Computed values

Gd2Mo3O12 (space group C2/c) / r2SCAN+U with independent particles and r2SCAN+U's gap / Abbe number Vd 16.3 / spread in the absorption edge across light polarizations 0.03 eV / independent-particle electronic dielectric constant 4.93 / abs. coeff. (589 nm) 0.00 per μm / photovoltaic efficiency limit for an absorber thickness of 100 nm 0.2 %